DFT results

DFT-r2SCAN run on CaB2S4 (space group Cccm) finished: ΔHf = -1.1 eV per atom
r2SCAN+D4 run on Bi1 Lu1 O3(11-20) surface (space group R3c), t_film = 11.8 Å finished: E_vac − E_VBM = 5.9 eV